Computed values

Calculations on Rb on Th's site in Rb4ThMo4O16 (space group C2/c) with r2SCAN with HSE06 band edges yield a no-phonon line energy for electron trapping by the defect in charge state -2 of 2.87 eV, a Franck–Condon relaxation energy on electron trapping by the -2 charge state of 1.32 eV, an average phonon energy for electron capture in charge state -2 of 65 meV, a classical barrier for nonradiative electron capture in the -2 charge state of 0.45 eV, a free-to-bound emission peak (radiative electron capture, initial q = -2) of 1.55 eV and a luminescence band width at room temperature for capture of an electron by the defect with charge -2 of 0.75 eV.

Calculations on Ca2CoRhSn4 (space group Amm2, no. 38) with r2SCAN yield a bulk resistivity times mean free path along the axis where the product is largest of 26.9 ×10⁻¹⁶ Ω m².

Calculations on amorphous TaSiOx (Ta:Si = 74:26) with r2SCAN+rVV10 (remark: a learned potential made the glass; this method failed its lab check; its conductivities tend to be low) yield an AF thermal conductivity at 100 K of 0.323 W/m·K, an AF thermal conductivity at 150 K of 0.423 W/m·K, an AF thermal conductivity at 200 K of 0.493 W/m·K, an AF thermal conductivity at 250 K of 0.546 W/m·K, an AF thermal conductivity at 400 K of 0.645 W/m·K and an AF thermal conductivity at 500 K of 0.681 W/m·K.

Calculations on LiEuPSe4 (space group Ama2, no. 40) with r2SCAN+U yield a mean combined spin moment of each Eu atom and the polarization it induces of 6.98 Bohr magnetons.

Calculations on the B–La complex (B_Si–La_Hf) in HfSiO4 (space group I41/amd, no. 141) with r2SCAN (remark: the host may rearrange around B_Si–La_Hf(+1)) yield an E(+1/0) - E_VBM of -0.13 eV.

With HSE06, we obtain for a neutral Ge-on-Si antisite defect (Ge_Si) (site 6 of 8) in ordered Sn0.1Ge0.1Si0.8 (space group P1, no. 1) (30-atom cell, μi = μi(pure element)) (remark: doubtful: it includes the strain energy of another functional's geometry) a formation enthalpy of 0.00 eV.

With r2SCAN+rVV10, we obtain for a Nb (100)/NaMgF3 (101) junction (remark: this method failed a lab check: work of separation) an ideal work of separation (W_sep) of 0.871 J/m2.

Calculations on ordered Sn0.75Ge0.25S0.25Se1.75 (space group Cm, no. 8) with r2SCAN+D3(BJ) yield a cell length a of 13.94 Å, a b-axis lattice constant of 3.751 Å and a lattice constant c of 12.98 Å.

With LDA+SOC, we obtain for TiWNiAl5 (space group P2, no. 3) a calculated energy gap of 0.00 eV.

Calculations on a (110)-oriented surface of B2 MgAg (terminated by MgAg over MgAg) with r2SCAN yield an isotropic surface stress f (tensile positive) of 1.0 N/m.

With evGW@r2SCAN, we obtain for SnSiO4 (space group Cmmm) (at 15 GPa) a calculated Eg^dir of 6.229 eV.

With r2SCAN, we obtain for CaAu6Zn2 (space group P6/mmm) a shortest Au–Zn bond length of 2.63 Å and a shortest Ca–Au bond length of 3.14 Å.

Calculations on Rb2Pd3S4 (space group Fddd, no. 70) with r2SCAN yield a highest polar longitudinal optical phonon frequency of 312 cm^-1.

With r2SCAN+rVV10, we obtain for BaAgAs (space group P63/mmc, no. 194) a linear thermal expansion coefficient αa at room temperature of 13.7 10⁻⁶/K, a thermal expansion coefficient along the b axis at room temperature of 13.7 10⁻⁶/K and a lattice thermal expansion coefficient (1/c)(dc/dT) at room temperature of 15.9 10⁻⁶/K.

With r2SCAN, we obtain for Ba2TlSbO6 (space group I4/m, no. 87) (pressure: 8 GPa) a frequency of the lowest Γ-point optical mode (negative values denote imaginary frequencies) of 54.50 cm^-1.

With r2SCAN+U, we obtain for BaCuFeF6 (space group P212121, no. 19) (remark: the magnetic order is undecided) a maximum local moment m_max of 3.40 Bohr magnetons, a magnetization of 0.00 T and an energy advantage of parallel spin alignment over the best alternative arrangement of -27 meV per magnetic atom.